Calculated properties

According to r2SCAN+rVV10, amorphous Al₀.₄₂Y₀.₃₃Hf₀.₂₅O₁.₆₂₅ (remark: a learned potential made the glass; this method failed its lab check; its conductivities tend to be low) has a 100 K thermal conductivity by the Allen-Feldman (AF) method of 0.407 W/m-K, a 150 K thermal conductivity by the Allen-Feldman (AF) method of 0.585 W/m-K, a 200 K thermal conductivity by the Allen-Feldman (AF) method of 0.718 W/m-K, a 250 K thermal conductivity by the Allen-Feldman (AF) method of 0.815 W/m-K, a 400 K thermal conductivity by the Allen-Feldman (AF) method of 0.975 W/m-K and a 500 K thermal conductivity by the Allen-Feldman (AF) method of 1.03 W/m-K.
According to r2SCAN+D3(BJ), trigonal ordered WS₁.₂₅Se₀.₇₅ (P3m1) (at 1.5 GPa) has a mean atomic volume of 18.3 Å3/atom.